Calculated properties

compound; space group; theory; result
trigonal MgCrPuO6; No. 163; r²SCAN+U; "chromium site moment 2.11 μ_B; plutonium site moment 2.11 μ_B; oxygen site moment -0.17 μ_B"
monoclinic NiInSe2; No. 9; r2SCAN meta-GGA; nickel site moment 0.88 μ_B